Simulation summary

Calculations on a (11-1) slab of InF2 (indium fluoride) (C2/c) (a half layer of In termination above F) with r²SCAN yield a surface energy σ of 0.47 J/m2.
Calculations on intermetallic YNi4Zn (P-6m2) with r²SCAN yield a formation energy of -0.33 eV per atom.
Calculations on a Mg antisite on the Zn site in Mg3ZnSe4 (magnesium zinc selenide) (P-43m) (growth conditions most conducive to defect formation) with r2SCAN+rVV10 with HSE06 band edges yield a defect formation energy at the valence band maximum (q = 0) of -0.08 eV.
Calculations on ZrOs2 (P63/mmc) with r²SCAN yield a bulk modulus K of 280 GPa.
Calculations on Pd6As2Se (C2/m) with r²SCAN yield a number of 4d electrons per palladium atom in filled states of 9.2, an occupied Pd 4d band center relative to the Fermi level of -3.05 eV, a number of 4s electrons per arsenic atom in filled states of 1.6, an occupied As 4s band center relative to the Fermi level of -12.02 eV, a number of 4p electrons per arsenic atom in filled states of 3.3 and an occupied As 4p band center relative to the Fermi level of -5.02 eV.
With r2SCAN+rVV10, we obtain for SnSe2 monolayer on a Sb(0001) electrode an unrelaxed W_sep of 0.277 J/m2, a height of the monolayer above the substrate surface of 3.252 Å, a WF of the contact of 4.354 eV and a change in E_vac after adding the 2D layer of 0.830 eV.
With r²SCAN, we obtain for intermetallic Zr4CoAg (P4/mcc) an imaginary part of the interband dielectric function at 0.5 eV of 132, an imaginary part of the interband dielectric function at 0.75 eV of 72, an imaginary part of the interband dielectric function at 1 eV of 46, an imaginary part of the interband dielectric function at 1.25 eV of 42, an imaginary part of the interband dielectric function at 1.5 eV of 30 and an imaginary part of the interband dielectric function at 2 eV of 18.
With r2SCAN shifted to the HSE06 gap, we obtain for ScSeS (C2/m) a long-wavelength refractive index of 2.80, a high-frequency dielectric constant of 7.83, a real part of the complex refractive index at 589 nm of 3.41, a long-wavelength birefringence of 0.414, a Δn(589 nm) of 0.888 and an absorption threshold for vertical transitions at α = 1 μm⁻¹ of 1.93 eV.
Calculations on NaHg2GaS4 (I-42m) (on the lattice of AgHg2GaS4) with BLYP yield a minimum optical phonon frequency ω_min at the Γ point (imaginary modes negative) of 23.92 1/cm.
With r²SCAN, we obtain for intermetallic MgAg5Zn4 (P4/mmm) an average partial charge on magnesium by Bader partitioning of 1.56 e, an average partial charge on silver by Bader partitioning of -0.55 e and an average partial charge on zinc by Bader partitioning of 0.30 e.
Calculations on LaTi7O12 (lanthanum titanium oxide) (P1) with r2SCAN+U yield a shear modulus μ of 73 GPa and a modulus of elasticity in tension of 194 GPa.
Calculations on C10H10FeN4O10 (P-1) with HSE06 yield a calculated band gap of 2.44 eV.
Calculations on Mg2Al2Te2Se3 (P-3m1) with rev-vdW-DF2 yield a net magnetization of 0.00 μ_B/atom.
Calculations on Sr3LaCo2O8 (strontium lanthanum cobalt oxide) (Cm) with r2SCAN+U and PBEsol+U (remark: has imaginary modes) yield a high-frequency dielectric constant of 10.3, a real part of the refractive index of 3.22, a refractive index anisotropy (Δn) of 0.846, a reflectance in the transparent region below the gap of 0.276, an α_el of 32.8 Å³ per formula unit and a frequency of the highest polar LO mode of 650 1/cm.
With r2SCAN+rVV10 shifted to the HSE06 gap, we obtain for CeHBrCl (P-6m2) a long-wavelength refractive index of 1.85, a high-frequency dielectric constant of 3.41, a real part of the complex refractive index at 589 nm of 1.87, a long-wavelength birefringence of 0.097, a Δn(589 nm) of 0.108 and a ν_d of 45.
Calculations on 6H-A phase of Ba3NiSb2O9 (T/K = 300) with r2SCAN+U yield an ω at 50% κ_ph accumulation of 60 1/cm and an ω at 90% κ_ph accumulation of 279 1/cm.
Calculations on intermetallic TaNbAu2 (P4/mmm) (in the TaNbPd2 lattice) with r²SCAN yield a c-axis resistivity scaling figure of merit (ρ_0λ) of 12.00 10⁻¹⁶ Ω m².
Calculations on intermetallic V5MoRh2 (Amm2) with r²SCAN yield an elastic stiffness constant C11 of 322 GPa, an elastic stiffness constant C12 of 130 GPa, an elastic stiffness constant C13 of 172 GPa, an elastic stiffness constant C22 of 358 GPa, an elastic stiffness constant C23 of 122 GPa and an elastic stiffness constant C33 of 340 GPa.
With PBEsol+DMFT, we obtain for BaLaMn2S5 (P4/mmm) (at 2 GPa) a largest long-lived d-shell local moment in the paramagnetic state of 3.773 Bohr magnetons and a largest unscreened (instantaneous) d-shell local moment of 3.910 Bohr magnetons.
Calculations on intermetallic CaTaRh2 (P4/mmm) with r²SCAN yield a Ca-site V_zz of -3.94 ×10²¹ V/m², a quadrupole asymmetry parameter for calcium of 0.00, an absolute value of eQV_zz/h at the calcium nucleus of 3.88 MHz, a highest ν_NQR(Ca) of 0.832 MHz, a Ta-site V_zz of 3.14 ×10²¹ V/m² and a quadrupole asymmetry parameter for tantalum of 0.00.
Calculations on Ti3Pt2CoAl3 (P-62m) with GGA-PBEsol yield a V/N of 14.8 Å³ per atom.
With MACE-MPA-0 (machine-learned potential), we obtain for Co2Al2Ge (cobalt aluminum germanide) (P-3m1) a bulk modulus K of 166 GPa.
Calculations on TlCoCl3 (Pbca) with r2SCAN+U yield an E_hull of 0.0 meV atom⁻¹, a ρ of 4.92 g/cm3 and a spin-orbit-corrected formation energy per atom of -1.087 eV per atom.
Calculations on Co2IrO6 (P42/mnm) with r2SCAN+U yield a bulk modulus K of 266 GPa.